Computed values

AgHgAuS2 (P-1) by r2SCAN+rVV10 → frequency of the strongest Raman line 275 cm⁻¹, scattering efficiency of the strongest Raman line above 50 cm⁻¹ 7287.4 10⁻⁹ per cm and steradian, scattering efficiency of all the Raman lines above 50 cm⁻¹, longitudinal ones aside 13278.5 10⁻⁹ per cm and steradian, share of the strongest Raman line in the area of all above 50 cm⁻¹, longitudinal ones aside 55 %, highest vibration at Γ, without the longitudinal shift 349 cm⁻¹